Simulation summary

- TaReS3Te (P3m1, no. 156): SCAN+rVV10 unit-cell volume (6 atoms) 116.7 Å³
- Re2Mn4Fe8Si4Bi5 (Cmmm, no. 65): r²SCAN unit-cell volume 753.9 Å³, number of atoms in the cell 46
- V2Si (Pnma, no. 62): r²SCAN unit-cell volume 159.6 Å³, number of formula units Z 4
- MgCrRh4Ga2 (P4/mmm): HSE unit-cell volume 109.5 Å³, number of formula units Z 1, volume per atom 13.69 Å³